BNSe in P21, no. 4
functional: r²SCAN+rVV10
density: 3.70 g/cm³
energy above competing phases: 9 meV/atom
cohesive energy: 5.53 eV/atom

Sr2Au4InGe3 in P-4m2, no. 115
functional: r²SCAN
remark: metallic, and in good metals electrons carry most of the heat
bulk over shear modulus: 2.92
longitudinal sound speed: 3.41 km/s
transverse sound speed: 1.65 km/s
mean sound speed: 1.86 km/s
Debye temperature: 197 K
minimum lattice thermal conductivity: 0.47 W/(m K)

Ir3Se2Te4 in C2/m
functional: r²SCAN
energy of formation: -0.4 eV/atom

rock salt cobalt(II) oxide in Fm-3m, no. 225
functional: PBE0
spin moment of Co: 2.61 μB
experiment: ordered moment 3.8 μB (NaCl type, for Co, extrapolated to 0 K)

Ag2GeS3 in Cc, no. 9, n-type conduction
functional: r²SCAN + SOC
remark: The undoped crystal's own electrons and holes change the coefficient by 10 μV/K or more up to 10¹⁸ per cm³ at 900 K, and the second set's often at heavier doping and lower temperature too. Those values hang on the gap, and on giving electrons and holes the same relaxation time. r2SCAN usually makes a gap too narrow. HSE06 gives these bands a gap of 1.54 eV
Seebeck coefficient at 300 K (doping 1e+18 per cm³): -270 μV/K
Seebeck coefficient at 300 K (doping 1e+19 per cm³): -106 μV/K
Seebeck coefficient at 300 K (doping 1e+20 per cm³): -30 μV/K

(001)-oriented LaY15O24 surface in C2, no. 5, YO3-terminated, with LaY beneath, from the bulk band edges
functional: r²SCAN
surface electron affinity: 0.3 eV

Mo4N3 in C2/m, no. 12
functional: BEEF-vdW
volume: 11 Å³/atom

AgZnAl in P3m1
functional: r²SCAN
width of hyperbolic range: 0.00 eV
mean interband ε2 from 800 to 2500 nm: 88

MgHg2CdTe4 in I-42m, no. 121, interstitial hydrogen
functional: the study of a defect in HSE06 (with r²SCAN+rVV10's lattice and size correction)
formation energy of interstitial H⁺ at the valence-band top, from H2 gas, by HSE06: 0.82 eV

YBiSe in P4/nmm, no. 129
functional: r²SCAN+rVV10
bulk over shear modulus: 1.81
longitudinal sound speed: 3.96 km/s
transverse sound speed: 2.23 km/s
mean sound speed: 2.48 km/s
Debye temperature: 248 K
minimum lattice thermal conductivity: 0.53 W/(m K)

CdZrF6 in P-31c
functional: SevenNet-l3i5 (machine-learned potential)
volume: 18 Å³/atom

SnHg4Se2Te3 in Cm, no. 8
functional: GGA-PBEsol
density: 8.450 g/cm³
mean distance to the nearest neighbour: 2.808 Å
lattice constant a: 7.496 Å
lattice constant b: 4.324 Å
lattice constant c: 17.89 Å
β of the conventional cell: 97.89 °

CaAl9ZrO15(BO3) in P63/m
functional: HSE
computed band gap with spin-orbit coupling: 6.68 eV

Ba3Co3(TeO6)(PO4)2 in P321, no. 150
functional: r²SCAN+U
gap slope with pressure: 17.7 meV/GPa
computed gap slope with log volume: -1.45 eV
computed least direct gap slope with log volume: -1.58 eV
log moment slope with log volume: 0.01
hydrostatic bulk modulus: 81.7 GPa

MgAl2S4 (magnesium thioaluminate) in R-3m, no. 166, magnesium-on-aluminum antisite
functional: r²SCAN+rVV10 with HSE06 band edges
remark: further charges may be stable
unpaired electrons (charge 0): 1
unpaired electrons (charge -1): 0.00

ScIrRu2 in P4/mmm
functional: MACE-MPA-0 (machine-learned potential)
energy of formation: -0.3 eV/atom

Ca3Ni4Ge4 in Immm, no. 71
functional: r²SCAN
unscreened plasma energy of free electrons: 3.93 eV
least unscreened plasma energy over polarisations: 2.57 eV
lowest plasmon: 14.73 eV
plasmonic quality −ε1/ε2 at 633 nm: 0.49
sunlight absorbed by an opaque piece: 41 %
daylight through a 10 nm film: 41 %

Er2Os3Ga10 in P4/mbm, no. 127
functional: r²SCAN
absorption of a small sphere in water (400 to 700 nm): 8.6 μm²/μm³
absorption of a small sphere in water (700 to 1350 nm): 4.0 μm²/μm³

Sr2SnO(PO4)2 in C2/c, at 600 K
functional: r²SCAN
lattice thermal conductivity: 1.2 W/(m K)
isotopically pure lattice thermal conductivity: 1.2 W/(m K)
lattice thermal conductivity in 100 nm grains: 1.2 W/(m K)
lattice thermal diffusivity: 0.42 mm²/s
isochoric heat capacity: 2.88 MJ/(m³ K)
heat capacity weighted anharmonic linewidth percent of frequency: 6.5

In5P4Sb in I-4m2, +1.5% uniaxial strain along [001], other dimensions held
functional: r²SCAN
energy relative to the unstrained cell: 1.674 meV/atom
uniaxial stress, positive in tension: 1.350 GPa

SiO2 (silica) in Pna21, no. 33
functional: r²SCAN
mean electron mass: 0.55 m_e
experiment: SiO2 (amorphous): electron mass 0.5 m_e (film, tunnelling effective mass, thermally grown thin oxide, Fowler-Nordheim tunnelling)

BaHf2O5 in C2/m, no. 12
functional: HSE
electronic permittivity: 3.74
refractive index: 1.93
birefringence: 0.020
reflectance below the gap: 0.101
electronic polarisability: 13.6 Å³ per formula unit

HfSe3 (001) with an AlGaN2 (100) [wurtzite (11-20)] overlayer
functional: r²SCAN+rVV10
work of separation: 0.39 J/m²
shortest distance across: 2.95 Å
interface dipole: 0.68 eV

tetragonal germanium dioxide, gallium–nitrogen defect pair (Ga_Ge–N_O)
functional: r²SCAN
remark: Ga_Ge–N_O(+4) may not be converged; Ga_Ge–N_O(+3) has rearranged away from the named sites
transition level above valence band (+4/+3): -0.13 eV